Calculated properties

Crystal & Symmetry & Case & Theory & Result \\
\hline
åkermanite-type Ba2CoGe2O7 & - & - & r2SCAN+U and HSE06 & frequency of the strongest IR mode 686 cm^-1; absolute infrared intensity of the most intense band 1559 km/mol; summed IR intensity ΣI_IR 6364 km/mol; ωLO,max 848 cm^-1 \\
orthorhombic Sc3SbTe2 & #71 & - & r2SCAN+rVV10 & Sc 3d electron count per atom (filled states) 1.9; EF-referenced center of mass of the occupied Sc 3d partial DOS -2.84 eV; Sb 5s electron count per atom (filled states) 1.6; EF-referenced center of mass of the occupied Sb 5s partial DOS -10.23 eV; Sb 5p electron count per atom (filled states) 4.1; EF-referenced center of mass of the occupied Sb 5p partial DOS -3.26 eV \\
BaCuAl & P213 & - & r2SCAN & B0 42 GPa \\
monoclinic Sn2MnTe4 & #12 & spins parallel & optB86b-vdW & volume per atom 29.9 Å³ per atom \\